monoclinic K4Cu3H2As4O16 in P21/c, #14 by r2SCAN+U -> principal component of the electric field gradient at the hydrogen site 1.66 ×10²¹ V/m², asymmetry parameter η of the H EFG tensor 0.17, H NQCC (absolute value) 0.115 MHz, highest zero-field quadrupole resonance frequency of the H nuclei 0.091 MHz